Computed values

Crystal  Space group  System  Method  Remark  Result
SrTaSO7  P-1  -  DFT-r2SCAN  -  density ρ 5.23 g cm⁻³; formation energy with respect to competing phases 57 meV per atom; atomization energy per atom 5.74 eV atom⁻¹
Rb2ReBr5Cl  I4mm  -  DFT-HSE06  -  computed minimum direct band gap 2.87 eV
GaAl3As3Sb  P3m1  -  DFT (LDA)  doubtful: it includes the strain energy of another functional's geometry  formation energy per atom -0.34 eV atom⁻¹
La5SnSi2  I4/mcm  -  DFT-r2SCAN  -  EFG V_zz (Sn) 2.60 ×10²¹ V/m²; Sn quadrupolar asymmetry parameter η_Q 0.00; EFG V_zz (Si) 3.28 ×10²¹ V/m²; Si quadrupolar asymmetry parameter η_Q 0.23
Z-phase NbCrN  -  +0.8% (100) biaxial strain  DFT-HSE06  -  near-Fermi-level density of states (DOS, window half-width ≈ 0.2 eV) 0.271 states/eV per atom
Mg2BN2Cl  Pbca  at 600 K  DFT-r2SCAN  -  a-axis lattice thermal conductivity 1.4 W m-1 K-1; b-axis lattice thermal conductivity 1.8 W m-1 K-1; κ_ph ∥ c 1.7 W m-1 K-1
Tc8N  P-3m1  -  DFT-r2SCAN  -  EFG V_zz (N) -0.60 ×10²¹ V/m²; N quadrupolar asymmetry parameter η_Q 0.00; magnitude of the N quadrupole coupling constant 0.298 MHz; position of the highest-frequency peak in the nitrogen NQR spectrum 0.224 MHz
CaNiCuSi  P63mc  -  PET-OMat-S (machine-learned potential)  without LO-TO splitting  maximum zone-center phonon frequency (no LO-TO splitting) 358 cm^-1
Rb2ZnNp3O12  C2/m  -  r2SCAN+U  -  E above hull 62 meV per atom; density ρ 6.07 g cm⁻³
Ca(HSeO3)2·H2O  P-1  -  DFT-r2SCAN  without LO-TO splitting  maximum zone-center phonon frequency (no LO-TO splitting) 3472 cm^-1
chalcopyrite AgGaSe2  -  -  DFT-HSE06  -  HSE06 BTE lattice thermal conductivity κ_L in the best-conducting direction at 300 K 1.24 W m-1 K-1
GdHICl  P-3m1  -  r2SCAN+rVV10  -  abs(m_spin) on Gd (SOC) 6.84 μB
Au6InSn  Cmmm  shear strain of +1.5% between the [100] and [010] directions  rSCAN  -  near-Fermi-level density of states (DOS, window half-width ≈ 0.2 eV) 0.346 states/eV per atom
Ni3Zn5  Cmmm  -  DFT-r2SCAN  -  computed E_g 0.00 eV
ErPt2 on SiGe(110)  -  -  r2SCAN with HSE06 band edges  this method failed its lab check; 4f levels left out  barrier height Φ_Bn 0.74 eV; barrier height Φ_Bp 0.30 eV
C18H20CuN2O4  P-1  -  r2SCAN+rVV10  -  total magnetic moment per atom 0.02 μB per atom